[HSE06 without dispersion (on r²SCAN+D4's structures)] LiNO2·H2O (space group P21/c), scheme: MBD-FI, parts: layers: exfoliation energy per unit area from dispersion-uncorrected HSE06 = 26.6 meV/Å^2